Computed values

r2SCAN+rVV10 run on O6Sn3W(100) surface [#15], terminated by 0.5 Sn (out of Sn2O), with a half layer of O, a half layer of O, O, Sn1.5O (out of Sn2O) and SnW beneath, from the bulk band edges finished: surface ionization potential = 5.51 eV
r2SCAN+rVV10 run on F6LiSb(01-12) surface [#148] finished: surface ionization potential = 10.87 eV
DFT-r2SCAN run on Al2BeGeN4(010) surface [#7] finished: surface ionization potential = 5.79 eV
DFT-HSE06 run on FNaO4PY(001) surface [#12], terminated by a half layer of Na2O2, with PO beneath, from the bulk band edges finished: surface ionization potential = 7.79 eV
r2SCAN+rVV10 run on PbTe2(110) surface [#205], Te-terminated, with Pb (out of Pb2Te2) and Te beneath, from the bulk band edges finished: surface ionization potential = 4.25 eV
DFT-PBEsol run on BrClZr, neutral missing Cl atom (V(Cl)) in a sheet, 36-atom simulation cell finished: ionization potential = 4.12 eV
DFT-HSE06 run on Ba2TeSe5 [Cm], (001) surface, ending in 2 Se over Ba, from the bulk band edges finished: surface ionization potential = 4.78 eV
r2SCAN+rVV10 run on CdI2-type SiS2 [P-3m1], (0001) surface, ending in S over Si, from the bulk band edges finished: surface ionization potential = 6.73 eV
DFT-r2SCAN run on CsDyS4Si(001) surface [#19] (remark: 4f levels left out) finished: surface ionization potential = 3.93 eV
DFT-r2SCAN run on MgZnTiO4 [P4122], (110) surface finished: surface ionization potential = 6.22 eV
DFT-HSE06 run on Cl4Cs2Yb(110) surface [#139], terminated by a half layer of Cl, with Cs2YbCl2 beneath, from the bulk band edges finished: surface ionization potential = 4.30 eV
DFT-r2SCAN run on GaMnS4Sc(100) surface [#62] finished: surface ionization potential = 6.26 eV
rev-vdW-DF2 run on Hf4ZrS10 [C2/m], sheet, 1 layer finished: surface ionization potential = 6.53 eV
DFT-r2SCAN run on AgBiFe2O8(-112) surface [#1], Ag-terminated, with O beneath, from the bulk band edges finished: surface ionization potential = 5.84 eV
DFT-HSE06 run on Y5Ru2O12 [C2/m], (11-2) surface, ending in O over RuO4, from the bulk band edges finished: surface ionization potential = 6.37 eV
DFT-r2SCAN run on AlGaO3(010) surface [#33], terminated by a half layer of O, with a half layer of O, Al, Ga2AlO3, O, O, Ga2AlO3, Al and 2 O beneath, from the bulk band edges finished: surface ionization potential = 8.15 eV
DFT-HSE06 run on O5V2(100) surface [#62], O-terminated, with VO2 beneath, from the bulk band edges finished: surface ionization potential = 9.63 eV
DFT-r2SCAN run on O2SrZn(10-10) surface [#152], slab thickness = 6.5 Å finished: surface ionization potential = 4.41 eV
r2SCAN+U run on α-MoNiO4(110) surface [#12], terminated by 2 O, with NiO beneath, from the bulk band edges finished: surface ionization potential = 6.84 eV
DFT-r2SCAN run on Ba2MgSi2O7 [C2/c], (001) surface, ending in Ba over O, from the bulk band edges finished: surface ionization potential = 6.39 eV
r2SCAN+U run on BaFe4O8Sr(10-10) surface [#162], BaSrO2-terminated, with Fe2O3 beneath, from the bulk band edges finished: surface ionization potential = 4.91 eV
DFT-r2SCAN run on Mg3Hf2ZrN6 [C2/m], (10-1) surface, ending in Mg3Hf2ZrN6 over Mg3Hf2ZrN6, from the bulk band edges finished: surface ionization potential = 4.33 eV
DFT-r2SCAN run on SSe5Sn2Zr [#8], nanosheet, layer number N = 1 finished: surface ionization potential = 6.22 eV
DFT-HSE06 run on ordered Ge0.3125Si0.6875(010) surface [#1], Ge-terminated, with Ge, Si and Si beneath, from the bulk band edges finished: surface ionization potential = 4.86 eV